{"compound": "Sm2Mn3Sb4S12", "space_group": "C2/m", "method": "rVV10", "remark": "4f moments left out", "spin moment of Mn [μB]": 4.06}